HfTiV2Se8 in C2/m by PBEsol+DMFT → γel 49.07 mJ/(mol K²)
MgCo2AsP in Fmm2, Fmm2 configuration by PBEsol+DMFT → γel 14.490 mJ/(mol K²)